Calculated properties

TaAs2S2 [R3m] by r2SCAN+D3 → total spin moment 0.55 μB per formula unit
CoNiIn6 [P4/mmm] by DFT-LDA → total spin moment 0.45 μB per formula unit
copper disulfide (CuS2) [C2/m] by r2SCAN+rVV10 → total spin moment 0.00 μB per formula unit
MoZr3O8 [C222] by r2SCAN meta-GGA (remark: another spin order may be lower) → total spin moment 2.00 μB per formula unit